[r2SCAN+rVV10] C2H3BF4LiN in P21/c: root mean square displacement (RMSD) of Li along the crystallographic a axis at 298 K = 0.180 Å, b-axis RMS displacement of Li at 298 K = 0.183 Å, u_rms,∥c(Li, 298 K) = 0.173 Å, root mean square displacement (RMSD) of B along the crystallographic a axis at 298 K = 0.170 Å, b-axis RMS displacement of B at 298 K = 0.177 Å, u_rms,∥c(B, 298 K) = 0.165 Å
[r2SCAN+rVV10] PbS4Tl2Zr in C2/c, monoclinic: root mean square displacement (RMSD) of Zr along the crystallographic a axis at 298 K = 0.107 Å, b-axis RMS displacement of Zr at 298 K = 0.091 Å, u_rms,∥c(Zr, 298 K) = 0.096 Å, root mean square displacement (RMSD) of S along the crystallographic a axis at 298 K = 0.111 Å, b-axis RMS displacement of S at 298 K = 0.104 Å, u_rms,∥c(S, 298 K) = 0.110 Å
[r²SCAN] GeNa2O6Te in P-31c, trigonal: u_rms,∥c(O, 298 K) = 0.085 Å, rms vibrational amplitude of oxygen in a direction perpendicular to c at 298 K = 0.079 Å
[r2SCAN+rVV10] AgBaScSe3 in P2_1/m, monoclinic: root mean square displacement (RMSD) of Sc along the crystallographic a axis at 298 K = 0.098 Å, b-axis RMS displacement of Sc at 298 K = 0.094 Å, u_rms,∥c(Sc, 298 K) = 0.098 Å, root mean square displacement (RMSD) of Se along the crystallographic a axis at 298 K = 0.105 Å, b-axis RMS displacement of Se at 298 K = 0.093 Å, u_rms,∥c(Se, 298 K) = 0.096 Å
[r2SCAN+rVV10] Ba2BiInO in P2_1/m, monoclinic: root mean square displacement (RMSD) of Ba along the crystallographic a axis at 298 K = 0.122 Å, b-axis RMS displacement of Ba at 298 K = 0.107 Å, u_rms,∥c(Ba, 298 K) = 0.118 Å, root mean square displacement (RMSD) of In along the crystallographic a axis at 298 K = 0.117 Å, b-axis RMS displacement of In at 298 K = 0.116 Å, u_rms,∥c(In, 298 K) = 0.122 Å
[r²SCAN] EuCrTeO6 in P-31c: u_rms,∥c(Eu, 298 K) = 0.065 Å, rms vibrational amplitude of europium in a direction perpendicular to c at 298 K = 0.078 Å, u_rms,∥c(Cr, 298 K) = 0.073 Å, rms vibrational amplitude of chromium in a direction perpendicular to c at 298 K = 0.060 Å, u_rms,∥c(Te, 298 K) = 0.066 Å, rms vibrational amplitude of tellurium in a direction perpendicular to c at 298 K = 0.056 Å
[r²SCAN] CuHfKSSe2 in Cmcm, orthorhombic: root mean square displacement (RMSD) of S along the crystallographic a axis at 298 K = 0.092 Å, b-axis RMS displacement of S at 298 K = 0.106 Å, u_rms,∥c(S, 298 K) = 0.078 Å
[r2SCAN+rVV10] EuAl2Cl8 in P2/c: root mean square displacement (RMSD) of Cl along the crystallographic a axis at 298 K = 0.189 Å, b-axis RMS displacement of Cl at 298 K = 0.160 Å, u_rms,∥c(Cl, 298 K) = 0.190 Å
[r²SCAN] MgCd4O5 in I4/m: u_rms,∥c(Mg, 298 K) = 0.117 Å, rms vibrational amplitude of magnesium in a direction perpendicular to c at 298 K = 0.078 Å, u_rms,∥c(Cd, 298 K) = 0.074 Å, rms vibrational amplitude of cadmium in a direction perpendicular to c at 298 K = 0.077 Å, u_rms,∥c(O, 298 K) = 0.093 Å, rms vibrational amplitude of oxygen in a direction perpendicular to c at 298 K = 0.085 Å
[r²SCAN] La5Ni6In11 in Cmmm: root mean square displacement (RMSD) of In along the crystallographic a axis at 298 K = 0.092 Å, b-axis RMS displacement of In at 298 K = 0.090 Å, u_rms,∥c(In, 298 K) = 0.093 Å
[r²SCAN] InPO4·2H2O in P2_1/c, monoclinic: root mean square displacement (RMSD) of P along the crystallographic a axis at 298 K = 0.079 Å, b-axis RMS displacement of P at 298 K = 0.077 Å, u_rms,∥c(P, 298 K) = 0.083 Å, root mean square displacement (RMSD) of O along the crystallographic a axis at 298 K = 0.109 Å, b-axis RMS displacement of O at 298 K = 0.109 Å, u_rms,∥c(O, 298 K) = 0.124 Å
[r²SCAN] Ba2LaO6Ru in R-3, rhombohedral: u_rms,∥c(O, 298 K) = 0.121 Å, rms vibrational amplitude of oxygen in a direction perpendicular to c at 298 K = 0.111 Å
[r²SCAN] AgZn2AlS4 in I-42m: u_rms,∥c(S, 298 K) = 0.099 Å, rms vibrational amplitude of sulfur in a direction perpendicular to c at 298 K = 0.096 Å
[r²SCAN] GeIrP in Pmn2_1, orthorhombic: root mean square displacement (RMSD) of P along the crystallographic a axis at 298 K = 0.062 Å, b-axis RMS displacement of P at 298 K = 0.057 Å, u_rms,∥c(P, 298 K) = 0.057 Å
[r²SCAN] ErAu3Al7 in R-3c: u_rms,∥c(Er, 298 K) = 0.075 Å, rms vibrational amplitude of erbium in a direction perpendicular to c at 298 K = 0.078 Å, u_rms,∥c(Au, 298 K) = 0.068 Å, rms vibrational amplitude of gold in a direction perpendicular to c at 298 K = 0.073 Å, u_rms,∥c(Al, 298 K) = 0.080 Å, rms vibrational amplitude of aluminum in a direction perpendicular to c at 298 K = 0.086 Å
[r²SCAN] Ba3LaO6Rh in R-3c, rhombohedral: u_rms,∥c(Ba, 298 K) = 0.082 Å, rms vibrational amplitude of barium in a direction perpendicular to c at 298 K = 0.081 Å, u_rms,∥c(La, 298 K) = 0.064 Å, rms vibrational amplitude of lanthanum in a direction perpendicular to c at 298 K = 0.075 Å, u_rms,∥c(Rh, 298 K) = 0.058 Å, rms vibrational amplitude of rhodium in a direction perpendicular to c at 298 K = 0.064 Å
[r²SCAN] ScAlN2 in Pmc21: root mean square displacement (RMSD) of Sc along the crystallographic a axis at 298 K = 0.061 Å, b-axis RMS displacement of Sc at 298 K = 0.062 Å, u_rms,∥c(Sc, 298 K) = 0.077 Å, root mean square displacement (RMSD) of Al along the crystallographic a axis at 298 K = 0.067 Å, b-axis RMS displacement of Al at 298 K = 0.062 Å, u_rms,∥c(Al, 298 K) = 0.067 Å
[r²SCAN] BaGa2O4 in P6_3, hexagonal: u_rms,∥c(Ba, 298 K) = 0.095 Å, rms vibrational amplitude of barium in a direction perpendicular to c at 298 K = 0.098 Å, u_rms,∥c(Ga, 298 K) = 0.084 Å, rms vibrational amplitude of gallium in a direction perpendicular to c at 298 K = 0.078 Å, u_rms,∥c(O, 298 K) = 0.127 Å, rms vibrational amplitude of oxygen in a direction perpendicular to c at 298 K = 0.107 Å
[r2SCAN+rVV10] 2Ha-Se2Ta: u_rms,∥c(Ta, 298 K) = 0.093 Å, rms vibrational amplitude of tantalum in a direction perpendicular to c at 298 K = 0.073 Å, u_rms,∥c(Se, 298 K) = 0.088 Å, rms vibrational amplitude of selenium in a direction perpendicular to c at 298 K = 0.082 Å
[r2SCAN+rVV10] CsEuS4Si in P2_12_12_1, orthorhombic: root mean square displacement (RMSD) of Si along the crystallographic a axis at 298 K = 0.103 Å, b-axis RMS displacement of Si at 298 K = 0.104 Å, u_rms,∥c(Si, 298 K) = 0.111 Å, root mean square displacement (RMSD) of S along the crystallographic a axis at 298 K = 0.119 Å, b-axis RMS displacement of S at 298 K = 0.120 Å, u_rms,∥c(S, 298 K) = 0.121 Å
[r2SCAN+rVV10] Ba2Mn2Sb2O in P63/mmc: u_rms,∥c(Ba, 298 K) = 0.098 Å, rms vibrational amplitude of barium in a direction perpendicular to c at 298 K = 0.099 Å, u_rms,∥c(Mn, 298 K) = 0.091 Å, rms vibrational amplitude of manganese in a direction perpendicular to c at 298 K = 0.100 Å, u_rms,∥c(Sb, 298 K) = 0.102 Å, rms vibrational amplitude of antimony in a direction perpendicular to c at 298 K = 0.091 Å
[r²SCAN] As4CaRh6 in P-6m2, hexagonal: u_rms,∥c(Ca, 298 K) = 0.077 Å, rms vibrational amplitude of calcium in a direction perpendicular to c at 298 K = 0.093 Å, u_rms,∥c(Rh, 298 K) = 0.081 Å, rms vibrational amplitude of rhodium in a direction perpendicular to c at 298 K = 0.072 Å, u_rms,∥c(As, 298 K) = 0.070 Å, rms vibrational amplitude of arsenic in a direction perpendicular to c at 298 K = 0.067 Å
[r²SCAN] B2CaLi4O6 in Pnnm, orthorhombic: root mean square displacement (RMSD) of B along the crystallographic a axis at 298 K = 0.080 Å, b-axis RMS displacement of B at 298 K = 0.080 Å, u_rms,∥c(B, 298 K) = 0.084 Å, root mean square displacement (RMSD) of O along the crystallographic a axis at 298 K = 0.087 Å, b-axis RMS displacement of O at 298 K = 0.089 Å, u_rms,∥c(O, 298 K) = 0.103 Å
[r²SCAN] α-C2SiTi3: u_rms,∥c(Ti, 298 K) = 0.054 Å, rms vibrational amplitude of titanium in a direction perpendicular to c at 298 K = 0.052 Å, u_rms,∥c(Si, 298 K) = 0.056 Å, rms vibrational amplitude of silicon in a direction perpendicular to c at 298 K = 0.111 Å, u_rms,∥c(C, 298 K) = 0.062 Å, rms vibrational amplitude of carbon in a direction perpendicular to c at 298 K = 0.057 Å